Computed values

Calculations on Np3Te4 in I-43d with PBEsol yield a net magnetic moment μ of 1.9 μB per atom.
Calculations on TlPdGd in P-62m with r2SCAN yield a net magnetic moment μ of 2.5 μB per atom.
Calculations on Au4Fe3 in I4/mmm with r2SCAN yield a net magnetic moment μ of 1.3 μB per atom.
Calculations on W2HoTlO8 in C2/c with r2SCAN (remark: 4f moments left out) yield a net magnetic moment μ of 0.0 μB per atom.
Calculations on Mn3Ti3C in Fd-3m with PBEsol (remark: the magnetic order is undecided) yield a net magnetic moment μ of 0.1 μB per atom.
Calculations on CrCdF6 in R-3 with LDA+U yield a net magnetic moment μ of 0.2 μB per atom.
Calculations on CeNa2CsCl6 in R3 with PBEsol yield a net magnetic moment μ of 0.1 μB per atom.
With r2SCAN, we obtain for Ni10LaBa in Pmmm a net magnetic moment μ of 0.3 μB per atom.
With r2SCAN+rVV10, we obtain for Sr2MnGeSe5 in Cmc21 a net magnetic moment μ of 0.0 μB per atom.
Calculations on Sn3Mg2O8 in P6_3mc with r2SCAN+U yield a net magnetic moment μ of 0.0 μB per atom.
Calculations on MoNbO5 in Cm with r2SCAN+U (remark: the magnetic order is undecided) yield a net magnetic moment μ of 0.1 μB per atom.
With WC, we obtain for PtU in Cmcm (+1.2% biaxial strain in the (001) plane) (remark: doubtful: a label or description may not fit the structure that was computed) a net magnetic moment μ of 0.5 μB per atom. In experiments on unstrained PtU (CrB type, Cmcm), the saturation moment per atom is 0.113 μB.
With r2SCAN, we obtain for Ru2AmBiO7 in Imma a net magnetic moment μ of 0.5 μB per atom.
With r2SCAN+rVV10, we obtain for Sc2BiF3 in Cmcm (remark: the magnetic order is undecided) a net magnetic moment μ of 0.0 μB per atom.
With r2SCAN+U, we obtain for strontium iron niobate in Fm-3m a net magnetic moment μ of 0.0 μB per atom.
Calculations on TaLa4N5 in I4 with r2SCAN yield a net magnetic moment μ of 0.0 μB per atom.
Calculations on MnRu in P4/mmm with rMS-RPBEl yield a net magnetic moment μ of 0.0 μB per atom.
Calculations on CuPd9Mn2 in P4/mmm with r2SCAN yield a net magnetic moment μ of 0.0 μB per atom.
Calculations on Zn15MgGe16P32 in I-4 with r2SCAN yield a net magnetic moment μ of 0.0 μB per atom.
Calculations on PuCaLiO5 in C2/c with r2SCAN+U yield a net magnetic moment μ of 0.0 μB per atom.
With r2SCAN, we obtain for Ti2CCl2 in P-3m1 a net magnetic moment μ of 0.0 μB per atom.
With r2SCAN+rVV10, we obtain for Np2KRbCl8 in P-1 a net magnetic moment μ of 0.0 μB per atom.
With r2SCAN, we obtain for Zn4Cu2Li3 in P-3m1 a net magnetic moment μ of 0.0 μB per atom.
Calculations on Zn9Ni4Zr11 in Cmmm with r2SCAN yield a net magnetic moment μ of 0.1 μB per atom.
Calculations on Ba4NaGe2ON5 in P-1 with r2SCAN yield a net magnetic moment μ of 0.0 μB per atom.
With r2SCAN, we obtain for MnZn3S4 in P3m1 a net magnetic moment μ of 0.0 μB per atom.
Calculations on Zn5SbO7F in Cm with HSE06 yield a net magnetic moment μ of 0.0 μB per atom.
With r2SCAN, we obtain for aluminum sulfide in I-42d a net magnetic moment μ of 0.0 μB per atom.
With r2SCAN+U, we obtain for Sr2MnZrO6 in Fm-3m a net magnetic moment μ of 0.0 μB per atom.
Calculations on PdMnSr4O8 in Cmmm with r2SCAN+U yield a net magnetic moment μ of 0.2 μB per atom.
Calculations on AlCo3Ta2 in P6_3/mmc with r2SCAN yield a net magnetic moment μ of 0.3 μB per atom.
With r2SCAN, we obtain for MgFeSn2O6 in R3 a net magnetic moment μ of 0.4 μB per atom.